First-principles data

According to HSE, hexagonal InSnCu2 [P-6m2] (3:3 superlattice) has a DOS near EF (about ±0.4 eV) of 0.315 states/eV per atom.

At the r²SCAN with hybrid band edges level, a Hf0.7Si0.3O1.71N0.19 gate dielectric on 4H-SiC (remark: a learned potential made the glass) shows a VBO (4H-SiC relative to Hf0.7Si0.3O1.71N0.19) of 1.77 eV.